Calculated properties

HSE06 (on a learned potential's structures, which DFT didn't relax again where its forces were small, with any size correction from that potential's own relaxations, and in HSE06's lattice) predicts that GeV₂O₆ in P4₂/mnm, No. 136 (ion: O, by: vacancy, directions: 1) (remark: here with no correction for the supercell's size) has an activation energy for oxygen migration by the vacancy mechanism along the most favourable path, calculated with HSE06 of 1.20 eV.